crystal	space group	system	theory	remark	result
BaLa₂S₄	I4̄2d	at T = 300 K	r2SCAN+rVV10	-	lattice thermal conductivity 1.9 W/(m K); isotopically pure lattice thermal conductivity 1.9 W/(m K); lattice thermal conductivity in 100 nm grains 1.4 W/(m K); lattice thermal diffusivity 1.2 mm²/s; isochoric heat capacity 1.54 MJ/(m³ K); heat capacity weighted anharmonic linewidth percent of frequency 2.3
MoO₆ScSn	P4₂nm	at T = 600 K	r2SCAN+U	-	lattice thermal conductivity (a) 6.4 W/(m K); lattice thermal conductivity (b) 6.4 W/(m K); lattice thermal conductivity (c) 6.5 W/(m K)
angelellite (As₂Fe₄O₁₁)	-	at T = 300 K	r2SCAN+U	-	lattice thermal conductivity (a) 6.8 W/(m K); lattice thermal conductivity (b) 7.0 W/(m K); lattice thermal conductivity (c) 5.3 W/(m K)
Ba3Al2F12	Pnnm	at 300 K	r²SCAN	-	lattice thermal conductivity 0.94 W/(m K); isotopically pure lattice thermal conductivity 0.94 W/(m K); lattice thermal conductivity in 100 nm grains 0.88 W/(m K); lattice thermal diffusivity 0.38 mm²/s; isochoric heat capacity 2.46 MJ/(m³ K); heat capacity weighted anharmonic linewidth percent of frequency 4.9
BiCoRuO6	P312	at 600 K	r2SCAN+U	metallic, and in good metals electrons carry most of the heat; the lattice part leaves out scattering by electrons, so may be too high	lattice thermal conductivity (a) 2.8 W/(m K); lattice thermal conductivity (b) 2.8 W/(m K); lattice thermal conductivity (c) 2.1 W/(m K)
Ga5P3Se2S	Pmm2	at 300 K	r²SCAN	-	lattice thermal conductivity (a) 25 W/(m K); lattice thermal conductivity (b) 11 W/(m K); lattice thermal conductivity (c) 14 W/(m K)
CaF₅Ga	C2/c	at T = 300 K	r²SCAN	-	lattice thermal conductivity (a) 3.0 W/(m K); lattice thermal conductivity (b) 2.0 W/(m K); lattice thermal conductivity (c) 2.8 W/(m K)
O₆Ta₂Zn	P321	at T = 300 K	r²SCAN	-	lattice thermal conductivity (a) 4.5 W/(m K); lattice thermal conductivity (b) 4.5 W/(m K); lattice thermal conductivity (c) 6.1 W/(m K)
Ba2IrO5	Pnma	at 300 K	r²SCAN	-	lattice thermal conductivity (a) 1.3 W/(m K); lattice thermal conductivity (b) 2.4 W/(m K); lattice thermal conductivity (c) 1.1 W/(m K)
CuOScTe	P4/nmm	at T = 300 K	r²SCAN	-	lattice thermal conductivity 2.0 W/(m K); isotopically pure lattice thermal conductivity 2.0 W/(m K); lattice thermal conductivity in 100 nm grains 1.9 W/(m K); lattice thermal diffusivity 0.92 mm²/s; isochoric heat capacity 2.20 MJ/(m³ K); heat capacity weighted anharmonic linewidth percent of frequency 7.5
CeSI	Pbca	at 600 K	r2SCAN+rVV10	-	lattice thermal conductivity (a) 0.83 W/(m K); lattice thermal conductivity (b) 0.49 W/(m K); lattice thermal conductivity (c) 0.89 W/(m K)
Cd2SnGeP4	I-4	at 300 K	r²SCAN	-	lattice thermal conductivity (a) 14 W/(m K); lattice thermal conductivity (b) 14 W/(m K); lattice thermal conductivity (c) 13 W/(m K)
Sr2Mg17	P63/mmc	at 300 K	r²SCAN	metallic, and in good metals electrons carry most of the heat; the lattice part leaves out scattering by electrons, so may be too high	lattice thermal conductivity 1.8 W/(m K); isotopically pure lattice thermal conductivity 1.9 W/(m K); lattice thermal conductivity in 100 nm grains 1.4 W/(m K); lattice thermal diffusivity 1.2 mm²/s; isochoric heat capacity 1.51 MJ/(m³ K); heat capacity weighted anharmonic linewidth percent of frequency 2.0
Ag2FeScO4	P-3m1	at 600 K	r2SCAN+U	-	lattice thermal conductivity (a) 7.9 W/(m K); lattice thermal conductivity (b) 7.9 W/(m K); lattice thermal conductivity (c) 10 W/(m K)
Mn₃O₁₂P₃Sr	Imma	at T = 300 K	r2SCAN+U	-	lattice thermal conductivity (a) 3.5 W/(m K); lattice thermal conductivity (b) 3.0 W/(m K); lattice thermal conductivity (c) 4.4 W/(m K)
Ba₃Hf₂O₅S₂	I4/mmm	at T = 600 K	r²SCAN	-	lattice thermal conductivity (a) 3.0 W/(m K); lattice thermal conductivity (b) 3.0 W/(m K); lattice thermal conductivity (c) 1.4 W/(m K)